DFT results

monoclinic Ca2LaInTe4 (P2/m); r²SCAN+rVV10; imaginary part of the dielectric constant due to interband transitions at 3 eV: 8.5; imaginary part of the dielectric constant due to interband transitions at 5 eV: 11
orthorhombic YAl (Cmcm); r2SCAN; imaginary part of the dielectric constant due to interband transitions at 0.5 eV: 35; imaginary part of the dielectric constant due to interband transitions at 0.75 eV: 30; imaginary part of the dielectric constant due to interband transitions at 1 eV: 22; imaginary part of the dielectric constant due to interband transitions at 1.25 eV: 23; imaginary part of the dielectric constant due to interband transitions at 1.5 eV: 20; imaginary part of the dielectric constant due to interband transitions at 2 eV: 11
tetragonal BaAgInBi2 (I-4m2); r²SCAN+rVV10; imaginary part of the dielectric constant due to interband transitions at 0.5 eV: 11; imaginary part of the dielectric constant due to interband transitions at 0.75 eV: 14; imaginary part of the dielectric constant due to interband transitions at 1 eV: 18; imaginary part of the dielectric constant due to interband transitions at 1.25 eV: 25; imaginary part of the dielectric constant due to interband transitions at 1.5 eV: 18; imaginary part of the dielectric constant due to interband transitions at 2 eV: 16
orthorhombic Y3Pt3InSn2 (Amm2); r2SCAN; imaginary part of the dielectric constant due to interband transitions at 3 eV: 17; imaginary part of the dielectric constant due to interband transitions at 5 eV: 8.5
Ca6Au5Ga (Immm); r2SCAN; imaginary part of the dielectric constant due to interband transitions at 3 eV: 6.7; imaginary part of the dielectric constant due to interband transitions at 5 eV: 4.8
tetragonal Sc2HfRh3 (P4/mmm); r2SCAN; imaginary part of the dielectric constant due to interband transitions at 3 eV: 7.2; imaginary part of the dielectric constant due to interband transitions at 5 eV: 14
monoclinic Pd8Cu2In (C2/m); r2SCAN; imaginary part of the dielectric constant due to interband transitions at 0.5 eV: 80; imaginary part of the dielectric constant due to interband transitions at 0.75 eV: 64; imaginary part of the dielectric constant due to interband transitions at 1 eV: 48; imaginary part of the dielectric constant due to interband transitions at 1.25 eV: 35; imaginary part of the dielectric constant due to interband transitions at 1.5 eV: 27; imaginary part of the dielectric constant due to interband transitions at 2 eV: 18
hexagonal BaNi (P63/mmc); r²SCAN+rVV10; imaginary part of the dielectric constant due to interband transitions at 0.5 eV: 39; imaginary part of the dielectric constant due to interband transitions at 0.75 eV: 23; imaginary part of the dielectric constant due to interband transitions at 1 eV: 19; imaginary part of the dielectric constant due to interband transitions at 1.25 eV: 16; imaginary part of the dielectric constant due to interband transitions at 1.5 eV: 14; imaginary part of the dielectric constant due to interband transitions at 2 eV: 14
tetragonal Ba2Pd4InAs3 (P-4m2); r2SCAN; imaginary part of the dielectric constant due to interband transitions at 0.5 eV: 76; imaginary part of the dielectric constant due to interband transitions at 0.75 eV: 40; imaginary part of the dielectric constant due to interband transitions at 1 eV: 19; imaginary part of the dielectric constant due to interband transitions at 1.25 eV: 18; imaginary part of the dielectric constant due to interband transitions at 1.5 eV: 18; imaginary part of the dielectric constant due to interband transitions at 2 eV: 9.5
rhombohedral La4N3S (R-3m); r2SCAN; imaginary part of the dielectric constant due to interband transitions at 3 eV: 4.3; imaginary part of the dielectric constant due to interband transitions at 5 eV: 6.4
monoclinic Y6PSe2S3 (C2/m); r2SCAN; imaginary part of the dielectric constant due to interband transitions at 3 eV: 1.8; imaginary part of the dielectric constant due to interband transitions at 5 eV: 5.7
monoclinic RbPbMoO5 (C2/c); r2SCAN; imaginary part of the dielectric constant due to interband transitions at 0.5 eV: 4.6; imaginary part of the dielectric constant due to interband transitions at 0.75 eV: 0.77; imaginary part of the dielectric constant due to interband transitions at 1 eV: 0.26; imaginary part of the dielectric constant due to interband transitions at 1.25 eV: 0.12; imaginary part of the dielectric constant due to interband transitions at 1.5 eV: 0.07; imaginary part of the dielectric constant due to interband transitions at 2 eV: 0.05
rhombohedral Y8PtP3Se4 (R-3m); r2SCAN; imaginary part of the dielectric constant due to interband transitions at 3 eV: 7.3; imaginary part of the dielectric constant due to interband transitions at 5 eV: 7.6
SrPt2In5 (Immm); r2SCAN; imaginary part of the dielectric constant due to interband transitions at 3 eV: 10; imaginary part of the dielectric constant due to interband transitions at 5 eV: 5.0
orthorhombic SrAg2Ga (Pnma); r2SCAN; imaginary part of the dielectric constant due to interband transitions at 0.5 eV: 52; imaginary part of the dielectric constant due to interband transitions at 0.75 eV: 41; imaginary part of the dielectric constant due to interband transitions at 1 eV: 45; imaginary part of the dielectric constant due to interband transitions at 1.25 eV: 30; imaginary part of the dielectric constant due to interband transitions at 1.5 eV: 28; imaginary part of the dielectric constant due to interband transitions at 2 eV: 22
TiNiGa (P-62m); r2SCAN; imaginary part of the dielectric constant due to interband transitions at 3 eV: 19; imaginary part of the dielectric constant due to interband transitions at 5 eV: 8.5